At the r²SCAN level, PbAuO$_2$ (lead gold oxide) (space group P$\bar{1}$) shows an electron DOS mass of 0.90 m_0, a density of states effective mass of holes m$_{dh}$ of 0.89 m_0, an average effective mass of holes with the r²SCAN functional of 0.68 m_0, a closest approach in energy of the next band to the lowest conduction band in the vicinity of the CBM of 2.49 eV, an electron effective mass in the lightest direction of 0.24 m_0 and a largest principal value of the conduction-band effective mass tensor of 2.51 m_0.
At the r²SCAN+rVV10 level, BiScO$_4$ (bismuth scandium oxide) (space group Cmmm) shows an electron DOS mass of 0.27 m_0, a density of states effective mass of holes m$_{dh}$ of 1.72 m_0, a closest approach in energy of the next band to the lowest conduction band in the vicinity of the CBM of 4.41 eV, an electron effective mass in the lightest direction of 0.21 m_0, a largest principal value of the conduction-band effective mass tensor of 0.32 m_0 and an absolute CBM offset between spin channels of 0.00 eV.
According to r²SCAN+rVV10, AgF$_6$LiSi (space group P$\bar{3}$1c) has an electron DOS mass of 0.64 m_0, a density of states effective mass of holes m$_{dh}$ of 25.51 m_0, a closest approach in energy of the next band to the lowest conduction band in the vicinity of the CBM of 1.13 eV, an electron effective mass in the lightest direction of 0.59 m_0, a largest principal value of the conduction-band effective mass tensor of 0.68 m_0 and an absolute CBM offset between spin channels of 0.00 eV.